{"formula": "tetragonal CaAg4Al8", "sg": "I4/mmm", "xc": "r2SCAN", "cell volume V (Z = 2) [Å³]": 457.1, "volume per atom [Å³]": 17.58}
{"formula": "monoclinic In3Ti2SnO6", "sg": "C2/m", "xc": "MACE-MPA-0 (machine-learned potential)", "conventional cell volume (24 atoms) [Å³]": 374.8}
{"formula": "MnAsO3", "sg": "Pnma", "xc": "r2SCAN+U", "cell volume V [Å³]": 544.0, "number of atoms in the cell": 40}
{"formula": "Zr3Ti", "sg": "Pmmn", "xc": "r2SCAN", "cell volume (8 atoms) [Å³]": 175.4}
{"formula": "trigonal Ta3V2CN4", "sg": "P3m1", "xc": "SevenNet-l3i5 (machine-learned potential)", "conventional cell volume (Z = 1) [Å³]": 104.1}
{"formula": "monoclinic AsO2F", "sg": "C2/m", "xc": "r2SCAN", "unit cell volume (Z = 4) [Å³]": 205.0}
{"formula": "orthorhombic Ca2Pd2Zn", "sg": "Immm", "xc": "PBE", "unit cell volume (Z = 2) [Å³]": 217.9, "volume per atom [Å³]": 21.79}
{"formula": "trigonal Na2TeF6", "sg": "P312", "xc": "SevenNet-l3i5 (machine-learned potential)", "volume of the unit cell (9 atoms) [Å³]": 143.3}
{"formula": "trigonal ZrMoN2", "sg": "P312", "xc": "PET-OMat-S (machine-learned potential)", "unit-cell volume [Å³]": 134.6, "number of formula units Z": 3}
{"formula": "orthorhombic TiHfMoC3", "sg": "Imm2", "xc": "HSE06", "unit cell volume [Å³]": 129.0, "number of atoms in the cell": 12}
{"formula": "cubic Mo6CuAl", "sg": "Pm-3", "xc": "r2SCAN", "unit cell volume [Å³]": 119.1, "number of atoms in the cell": 8, "volume per atom [Å³]": 14.89}
{"formula": "orthorhombic TiRu2RhAl2", "sg": "Cmmm", "xc": "BEEF-vdW", "cell volume (12 atoms) [Å³]": 167.9}
{"formula": "tetragonal Ca2AuMg", "sg": "P4/mmm", "xc": "HSE06", "cell volume (4 atoms) [Å³]": 108.6, "volume per atom [Å³]": 27.15}
{"formula": "TiWNbC3", "sg": "P3m1", "xc": "PBEsol", "unit cell volume [Å³]": 62.18, "number of formula units Z": 1}
{"formula": "rhombohedral BiOF", "sg": "R-3m", "xc": "r2SCAN+D3(BJ)", "unit cell volume (hexagonal axes) [Å³]": 274.9, "number of formula units Z": 6}
{"formula": "ThOS", "sg": "P4/nmm", "xc": "PBEsol", "volume of the conventional unit cell [Å³]": 103.8, "number of atoms in the cell": 6}
{"formula": "Ca2(CN2)I2", "sg": "C2/m", "xc": "r2SCAN+rVV10", "unit-cell volume (Z = 2) [Å³]": 355.3}
{"formula": "monoclinic SrN3F", "sg": "P21/m", "xc": "PBEsol", "volume of the unit cell (10 atoms) [Å³]": 143.5}
{"formula": "monoclinic BaPbHf2O6", "sg": "Cm", "xc": "r2SCAN", "remark": "doubtful", "unit-cell volume [Å³]": 289.2, "number of formula units Z": 2}
{"formula": "tetragonal TiAu2", "sg": "I4/mmm", "xc": "PBE", "unit cell volume [Å³]": 103.3, "number of atoms in the cell": 6}
{"formula": "Bi2O2Te", "sg": "C2/m", "xc": "PBEsol", "unit cell volume [Å³]": 198.8, "number of atoms in the cell": 10, "volume per atom [Å³]": 19.88}
{"formula": "tetragonal SmCuAl3", "sg": "P4/nmm", "xc": "r2SCAN", "unit-cell volume (50 atoms) [Å³]": 925.5}
{"formula": "tetragonal Mg2Zr2Hg", "sg": "I4/mmm", "xc": "r2SCAN", "unit-cell volume [Å³]": 218.5, "number of formula units Z": 2}
{"formula": "rhombohedral PbCd3S4", "sg": "R3m", "xc": "r2SCAN", "volume of the unit cell (hexagonal axes, 24 atoms) [Å³]": 663.1, "volume per atom [Å³]": 27.63}
{"formula": "monoclinic Hg2Zn2Te3S", "sg": "C2", "xc": "r2SCAN+rVV10", "volume of the conventional unit cell [Å³]": 459.4, "number of formula units Z": 2}
{"formula": "rock-salt YbSe", "xc": "PBE", "volume of the conventional unit cell (8 atoms) [Å³]": 205.8, "volume per atom [Å³]": 25.73}
{"formula": "tetragonal Ti3Mn2Pd", "sg": "P4/mmm", "xc": "r2SCAN", "unit cell volume (6 atoms) [Å³]": 82.92}
{"formula": "monoclinic In2Ga2PSbN2", "sg": "Pm", "xc": "PBEsol", "unit-cell volume (8 atoms) [Å³]": 151.6}
{"formula": "TbYZr2Ru4Cu4", "sg": "P3m1", "xc": "PET-OMat-S (machine-learned potential)", "unit cell volume (12 atoms) [Å³]": 201.0, "volume per atom [Å³]": 16.75}
{"formula": "orthorhombic Sr2Pt2Sb", "sg": "Immm", "xc": "r2SCAN+rVV10", "cell volume V [Å³]": 244.7, "number of atoms in the cell": 10}
{"formula": "cubic HfFe5", "sg": "F-43m", "xc": "PET-OMat-S (machine-learned potential)", "volume of the unit cell (Z = 4) [Å³]": 309.9}
{"formula": "trigonal WCoAl", "sg": "P3112", "xc": "PET-MAD-S 1.6 (machine-learned potential)", "unit-cell volume (Z = 3) [Å³]": 120.2, "volume per atom [Å³]": 13.36}